## rhombohedral Ti₃B₂C₂ [R3̄m]
r2SCAN results
r2SCAN square-wire resistivity ρ (w = 8 nm, T = 300 K): 37.9 uOhm cm